Calculations on H on O's site in alpha-Al2O3 [R-3c] (in the growth that favours it most) with r2SCAN with HSE06 band edges (remark: further charges may be stable) yield a defect formation energy at mid-gap of 0.80 eV.
With r2SCAN with HSE06 band edges, we obtain for a missing zinc atom (V_Zn) in wurtzite-stannite copper zinc germanium sulfide (in the growth environment that most promotes this defect) (remark: further charges may be stable) a defect formation energy at mid-gap of 0.74 eV.